r2SCAN meta-GGA predicts that La2CuAu3 (space group No. 69) has an unscreened Drude ħω_p of 4.54 eV, a smallest principal Drude plasma energy ħω_p of 3.80 eV, a lowest bulk plasmon energy of 11.32 eV, a −ε1/ε2 at 633 nm of 1.2, a solar absorptance at zero transmittance of 36 % and a daylight transmittance of a 10 nm film of 47 %.
DFT (PBEsol) predicts that Ta4WNb (space group P4/mmm) has a bulk modulus B0 of 218 GPa.